Simulation summary

| Formula | Symmetry | System | Theory | Remark | Result |
|---|---|---|---|---|---|
| rhombohedral MgCN₂ (01-12) with a rhombohedral Pt₃Te₄ (0001) overlayer | - | - | r²SCAN+rVV10 | this method failed a lab check: work of separation | separation work 0.31 J/m2 |
| orthorhombic La₂AuAs | Cmcm | - | r²SCAN+rVV10 | - | bulk modulus 68 GPa |
| tetragonal HfGeTe | P4/nmm | - | r²SCAN | - | (1/ρ)(dρ/dT) at 300 K 0.37 % per K; 77 K resistivity 2.4 uOhm cm; 8 nm wire resistivity at 300 K along the best of three axes 34 uOhm cm; electronic mean free path λ at T = 300 K weighted by contribution to the current 18 nm; Drude relaxation time at 300 K 22 fs; electronic contribution to the thermal conductivity at 300 K (Wiedemann–Franz law) 45 W m⁻¹ K⁻¹ |
| monoclinic Se₂O₂F₂ | C2 | - | r²SCAN | - | powder d_eff 16.0 pm/V; largest nonlinear optical coefficient d with fundamental and second harmonic polarised in the same direction 28.2 pm/V; Miller coefficient 0.561 pm/V |
| monoclinic Nb₄W₂Ga₃C₃ | C2/c | - | r²SCAN | - | partial DOS of Nb 4d states at E_F per eV and Nb atom 0.60; partial DOS of W 5d states at E_F per eV and W atom 0.71; partial DOS of Ga 4s states at E_F per eV and Ga atom 0.044; partial DOS of Ga 4p states at E_F per eV and Ga atom 0.14; partial DOS of C 2p states at E_F per eV and C atom 0.083 |
| La4CoGe2 | P21/m | - | r²SCAN | - | d_NN(Co–Ge) 2.34 Å; d_NN(La–Co) 2.39 Å; d_NN(La–Ge) 3.02 Å |
| rhombohedral SrLa₂Pt₉ | R-3m | - | r²SCAN | - | perceptual lightness L* 80; a* coordinate in CIELAB color space 0.00; yellowness (b*) 5; CIE 1976 a,b chroma 5 |
| monoclinic MnPdSeS₃ | Cm | - | r²SCAN+rVV10 | - | V/N 19.1 Å3/atom |
| dehydrated dioptase (CuSiO₃) | - | (10-11)-oriented surface | r²SCAN | - | valence band maximum below the vacuum level 6.56 eV |
| 3R-Lu₂CCl₂ | - | electrons | r²SCAN with spin–orbit coupling | The undoped crystal's own electrons and holes change the coefficient by 10 μV/K or more up to 10¹⁸ per cm³ at 900 K, and the second set's often at heavier doping and lower temperature too. Those values hang on the gap, and on giving electrons and holes the same relaxation time. r2SCAN usually makes a gap too narrow. HSE06 gives these bands a gap of 1.68 eV | Seebeck coefficient α for a doping density of 1e+18/cm³ at 600 K -665 μV K⁻¹; Seebeck coefficient α for a doping density of 1e+19/cm³ at 600 K -467 μV K⁻¹; Seebeck coefficient α for a doping density of 1e+20/cm³ at 600 K -269 μV K⁻¹; Seebeck coefficient α for a doping density of 1e+21/cm³ at 600 K -82 μV K⁻¹ |
| ScHf2Co3 | P4/mmm | - | r²SCAN | - | imaginary part of the dielectric constant due to interband transitions at 0.5 eV 25; imaginary part of the dielectric constant due to interband transitions at 0.75 eV 12; imaginary part of the dielectric constant due to interband transitions at 1 eV 9.8; imaginary part of the dielectric constant due to interband transitions at 1.25 eV 10; imaginary part of the dielectric constant due to interband transitions at 1.5 eV 13; imaginary part of the dielectric constant due to interband transitions at 2 eV 12 |
| rhombohedral Sc₄Co₂RuSn | R-3m | - | r²SCAN | - | Sc 3d orbital occupancy per atom 1.9; scandium 3d band centre (filled states only, Fermi level at zero) -1.81 eV; Co 3d orbital occupancy per atom 7.8; cobalt 3d band centre (filled states only, Fermi level at zero) -1.95 eV; Ru 4d orbital occupancy per atom 7.6; ruthenium 4d band centre (filled states only, Fermi level at zero) -1.98 eV |
| trigonal Mg₃Nb₆O₁₁ | P-3m1 | electrons | r²SCAN with spin–orbit coupling | The undoped crystal's own electrons and holes change the coefficient by 10 μV/K or more up to 10¹⁹ per cm³ at 600 K and up to 10²⁰ at 900 K, and the second set's often at heavier doping and lower temperature too. Those values hang on the gap, and on giving electrons and holes the same relaxation time. r2SCAN usually makes a gap too narrow. HSE06 gives these bands a gap of 1.20 eV | peak τ-scaled power factor σS²/τ at 300 K 13 ×10¹⁰ W/(m K² s); peak τ-scaled power factor σS²/τ at 600 K 23 ×10¹⁰ W/(m K² s); peak τ-scaled power factor σS²/τ at 900 K 26 ×10¹⁰ W/(m K² s) |
| Sr6YFe(BO3)6 | R-3 | - | r²SCAN+U | - | Sr-projected mean phonon frequency 136 cm^-1; Y-projected mean phonon frequency 185 cm^-1; Fe-projected mean phonon frequency 255 cm^-1; B-projected mean phonon frequency 898 cm^-1; O-projected mean phonon frequency 466 cm^-1 |
| cubic TlAcTe₂ | Fm-3m | - | HSE06 | - | theoretical energy band gap 1.13 eV |
| tetragonal Cu₂BeSnTe₄ | I-4 | - | strained cells' stresses (r²SCAN) | - | P-wave modulus (AMSET input) 90 GPa |